According to r²SCAN+rVV10, Pt5CuAs (#123) has a shear modulus of elasticity of 70 GPa and a modulus of elasticity of 190 GPa.
At the HSE06+BSE level, xenotime-type LuPO4 (+3% uniaxial strain along [001], other dimensions held) (remark: doubtful) shows an Eb^exc of the direct-exciton ground state of 1.719 eV, an energy of the lowest optically active exciton of 6.011 eV and a refractive index at 589 nm including excitonic effects of 1.869. As measured, unstrained LuPO4 (I41/amd) has a refractive index of 1.675 (at 589 nm, in the basal plane).
According to HSE06 + SOC, conduction electrons in MgZnSnSe4 (#82) has a Seebeck coefficient at 600 K and a carrier concentration of 1e+18 cm⁻³ of -388 uV/K, a Seebeck coefficient at 600 K and a carrier concentration of 1e+19 cm⁻³ of -201 uV/K and a Seebeck coefficient at 600 K and a carrier concentration of 1e+20 cm⁻³ of -78 uV/K.
At the r²SCAN+rVV10 level, Pb3O2 (#11) shows a calculated energy band gap of 0.0 eV.
According to r²SCAN with HSE06 band edges, a Cl substitutional on O (Cl(O)) in K3(SeO4)F (#140) (in the growth that favours it most) has a defect formation energy at mid-gap of 2.58 eV.
At the DFT-r2SCAN level, Y3Pd3Ga (#12) shows an Y 4d projected DOS at the Fermi level (states/eV per Y atom) of 0.83, a Pd 4d projected DOS at the Fermi level (states/eV per Pd atom) of 0.16, a Ga 4s projected DOS at the Fermi level (states/eV per Ga atom) of 0.044 and a Ga 4p projected DOS at the Fermi level (states/eV per Ga atom) of 0.77.
According to DFT-r2SCAN, Li3AtCl2 (#44) has an a-axis hole effective mass of 0.31 m_e, a m*h,b of 25 m_e and a hole effective mass along the c axis of 30 m_e.
According to DFT-r2SCAN, the (0001) surface plane of Al5GeSe4 (#164) has a γ_surf of 0.0 J/m2.
At the DFT-r2SCAN level, KLiS (P63/mmc) shows a formation energy per atom of -1.4 eV per atom.
According to DFT-r2SCAN, Nb6FePt (#200) has a formation energy per atom of -0.2 eV per atom.
According to DFT-r2SCAN, Mn2Co4AlSi (#166) has a B0 of 219 GPa.
According to DFT-r2SCAN, YNi4SnAl2 (#166) has a mean density of states in a window of roughly ±0.2 eV centred on EF of 0.630 states/eV per atom, a shear modulus (VRH average) of 39.08 GPa, an aggregate Young's modulus Y (VRH) of 103.2 GPa, a stiffness matrix element C11 of 200.4 GPa, a stiffness matrix element C12 of 83.90 GPa and a stiffness matrix element C13 of 64.63 GPa.
According to DFT-HSE06, Sr on Ag's site in AgCu2TaSe4 (P-42m) has a transition level ε(+/0) measured from the VBM of 1.91 eV and a transition level ε(+/0) measured down from the CBM of 0.40 eV.
At the r²SCAN+rVV10 level, La4Ni3Sb8 (#121) shows a cell volume per atom of 26 Å^3/atom.
At the r²SCAN+rVV10 and r²SCAN level, AgMgGaTe3 (#8) shows a maximum TSM electromechanical coupling k² of 0.5 %, a maximum effective transverse piezoelectric stress constant of a clamped thin film of 0.11 C/m² and a maximum energy harvesting figure of merit of 0.1 GPa.
At the DFT-r2SCAN level, Mg4PtCu2 (#166) shows a reflectance at 450 nm of 68 %, a reflectance at 550 nm of 72 %, a reflectance at 633 nm of 72 % and a reflectance at 650 nm of 71 %.